Simulation summary

Crystal & Symmetry & Method & Energy above the ground-state hull [meV per atom] & Cohesive energy per atom [eV per atom] & Density of states at the Fermi level [per eV per atom] & Bare linear specific-heat coefficient γb [mJ/(mol K²)] & Volumetric mass density [g/cc] & Formation energy with SOC [eV per atom] \\
\hline
NaAuP & C2/m & DFT (r2SCAN) & 38 & 3.05 & 0.05 & 0.36 & 6.43 & -0.421 \\